{"formula": "Hg3ZnSe2Te2", "sg": "#8", "xc": "DFT (PBEsol)", "volume of the unit cell [Å³]": 477.0, "number of atoms in the cell": 16, "volume per atom [Å³]": 29.81}
{"formula": "CaCdGa3", "sg": "F222", "xc": "DFT (r2SCAN)", "volume of the unit cell (20 atoms) [Å³]": 417.3}
{"formula": "InGa3Al4N8", "sg": "#160", "xc": "hybrid DFT (HSE06)", "unit cell volume (hexagonal axes) [Å³]": 545.0, "number of atoms in the cell": 48}
{"formula": "CdHg3S3Te", "sg": "#160", "xc": "PET-OMat-S (machine-learned potential)", "unit cell volume (hexagonal axes) [Å³]": 699.6, "number of formula units Z": 3}
{"formula": "Ca2Mn3Fe", "sg": "C2", "xc": "DFT (r2SCAN)", "conventional cell volume [Å³]": 250.4, "number of formula units Z": 2, "volume per atom [Å³]": 20.87}
{"formula": "Nd2Bi3SbO8I2", "sg": "#107", "xc": "DFT (PBEsol)", "cell volume (32 atoms) [Å³]": 582.0}
{"formula": "LiAg2VS3Se", "sg": "Cm", "xc": "DFT (r2SCAN)", "cell volume [Å³]": 432.8, "number of formula units Z": 2, "volume per atom [Å³]": 27.05}
{"formula": "VCrNi12In2", "sg": "#139", "xc": "PET-OMat-S (machine-learned potential)", "cell volume (32 atoms) [Å³]": 383.6, "volume per atom [Å³]": 11.99}